Simulation summary

| formula | symmetry | theory | Fermi-level DOS projected onto Hf 5d orbitals (per eV per Hf atom) | Fermi-level DOS projected onto Ni 3d orbitals (per eV per Ni atom) | Fermi-level DOS projected onto Ir 5d orbitals (per eV per Ir atom) | Fermi-level DOS projected onto Al 3p orbitals (per eV per Al atom) |
|---|---|---|---|---|---|---|
| Hf₃NiIr₂Al₃ | P6̄2m, no. 189 | r2SCAN | 0.37 | 0.22 | 0.26 | 0.23 |